DFT results

Compound  Symmetry  Method  Result
Zr₂Nb  No. 164  r²SCAN  unit cell volume (3 atoms) 63.39 Å³
cubic Rb₂TeI₆  -  GGA-PBE  unit cell volume (Z = 4) 1695 Å³; volume per atom 47.09 Å³
CoNi3As2  Ibam  r²SCAN  unit cell volume 294.2 Å³; number of formula units Z 4; volume per atom 12.26 Å³
BaSr₃Pb₃Si  No. 44  r²SCAN  unit cell volume 569.0 Å³; number of atoms in the cell 16